Crystal	Symmetry	Theory	Unit cell volume [Å³]	Number of formula units Z
In4PAs2Sb	Pm	MACE-MPA-0 (machine-learned potential)	243.4	1
Li2MgSnTe4	Pmn21	r²SCAN+rVV10	517.3	2